Calculated properties

At the r²SCAN+rVV10 level, rhombohedral FrICl2 in R-3m shows a mean electron effective mass of 1.00 electron masses.
At the r2SCAN level, tetragonal Au(BF4)F in P4/n shows a mean electron effective mass of 2.60 electron masses.
At the r²SCAN+rVV10 level, monoclinic NaAuBr4 in P21/c shows a mean electron effective mass of 0.94 electron masses.